First-principles data

N2 O1 Ti2 (space group P1, triclinic); HSE06 hybrid DFT; calculated minimum direct band gap 2.02 eV; calculated energy gap including spin-orbit interaction 2.02 eV
intermetallic AuSn (space group P21/m, monoclinic); HSE06 hybrid DFT (remark: doubtful: it includes the strain energy of another functional's geometry); heat of formation -0.1 eV per atom [lab value: AuSn (hexagonal, P63/mmc): formation enthalpy -30.5 kJ/mol (298 K)]
intermetallic SrCuSn3 (space group I4mm, tetragonal); r2SCAN meta-GGA; D_calc 6.507 g/cm3; average nearest-neighbor distance 2.807 Å; cell length a 4.878 Å; lattice parameter c 10.88 Å; Sn-site bond distance averaged over the first neighbor shell 2.881 Å
yttrium aluminum nitride (YAl3N4) (space group Cm, monoclinic), free carriers (electrons); r²SCAN with spin–orbit coupling; maximum PF/τ at room temperature 2.2 ×10¹⁰ W/(m K² s); maximum PF/τ at 600 K 6.0 ×10¹⁰ W/(m K² s); maximum PF/τ at 900 K 11 ×10¹⁰ W/(m K² s)
Ba3 Cl3 P1 (space group Pm-3m, cubic); TPSSh; calculated minimum vertical band gap 1.644 eV
ZnAlAsSe (space group R3m), neutral Al vacancy, Al-rich; r2SCAN meta-GGA; unrelaxed defect formation energy 4.78 eV
LaScNi4 (space group F-43m); r2SCAN meta-GGA; average QTAIM charge of La 1.08 e; average QTAIM charge of Sc 1.48 e; average QTAIM charge of Ni -0.64 e
zinc tin oxide (Zn2SnO4) (space group Cmmm, orthorhombic), (111) slab, terminated by 2 O over Zn, from the bulk band edges; HSE06 hybrid DFT; surface ionization potential (IP) 7.2 eV [lab value: Zn2SnO4 (Fd-3m): surface ionisation energy 7.94 eV]
ytterbium gold indium germanide (Yb3AuIn3Ge2) (space group P-62m, hexagonal); r2SCAN meta-GGA; bulk elastic modulus 66 GPa
cesium lutetium cobalt selenide (CsLuCoSe3) (space group Cmcm, orthorhombic); r²SCAN+rVV10; average QTAIM charge of Cs 0.81 e; average QTAIM charge of Lu 1.90 e; average QTAIM charge of Co 0.70 e; average QTAIM charge of Se -1.14 e
Ge1 Ni7 P2 Sb2 (space group I4/mmm, tetragonal), Mössbauer hyperfine parameters of 121Sb; r2SCAN meta-GGA; Sb Mössbauer shift δ (w.r.t. InSb) -0.69 mm/s; signed quadrupole coupling constant (QCC) of Sb -2.03 mm/s; Sb-site V_zz 4.64 ×10²¹ V/m²; asymmetry parameter of the electric field gradient at Sb 0.00
zeta-V2O5 (space group C2/m, monoclinic), free carriers (electrons); HSE06 with spin–orbit coupling; S at carrier concentration 1e+18 cm⁻³ and T = 900 K -709 uV/K; S at carrier concentration 1e+19 cm⁻³ and T = 900 K -510 uV/K; S at carrier concentration 1e+20 cm⁻³ and T = 900 K -311 uV/K; S at carrier concentration 1e+21 cm⁻³ and T = 900 K -110 uV/K